Calculated properties

orthorhombic EuNi5AsP2 [Cmcm, no. 63]
functional: PBE+U
remark: another spin order may be lower
total magnetic moment: 7.0 μB/formula unit

orthorhombic NbRuIn2Sn3 [Fmm2, no. 42]
functional: r²SCAN
net moment: 0.00 μB/formula unit

orthorhombic Nb5B3C [Amm2, no. 38]
functional: r²SCAN
net magnetic moment: 0.00 μB/formula unit

Zr4PbC3 [R-3m]
functional: r²SCAN
magnetic moment: 0.00 μB per formula unit

monoclinic Mn3FeCoPd2Ni [C2/m, no. 12]
functional: HISS
remark: another spin order may be lower
total magnetic moment: 19.33 μB per formula unit

Nb7HTe2 [Imm2]
functional: r²SCAN+rVV10
magnetic moment per formula unit: 0.00 μB

tetragonal Ca4Tc5O20 [I4_1/a, no. 88]
functional: r²SCAN
remark: the magnetic order is undecided
net magnetic moment: 3.00 μB per formula unit

Cu8ZnSi [I4/mmm]
functional: r²SCAN
net magnetic moment: 0.00 μB per formula unit

orthorhombic KIF6 [Pmn2_1, no. 31]
functional: r²SCAN
total spin moment per formula unit: 0.00 μB

monoclinic K3PuBr7 [Cm, no. 8]
functional: r²SCAN+rVV10
total magnetic moment per formula unit: 4.00 μB

trigonal TlCdF3 [P3m1, no. 156]
functional: r²SCAN
net magnetic moment: 0.00 μB per formula unit

orthorhombic TiHf2NbO8 [Cmm2, no. 35]
functional: HSE06
remark: another spin order may be lower
net moment per formula unit: 1.00 μB

monoclinic HfMoO4 [C2/m, no. 12]
functional: r²SCAN+U
magnetic moment: 0.00 μB/formula unit

BaSbF5 [Pbcm]
functional: r²SCAN+rVV10
total magnetic moment: 0.00 μB per formula unit

monoclinic Na2MnS3 [C2/m, no. 12]
functional: r²SCAN
net moment: 0.00 μB/formula unit

tetragonal Y5Mg4Al [P4/mmm, no. 123]
functional: r²SCAN
total spin moment: 0.91 μB per formula unit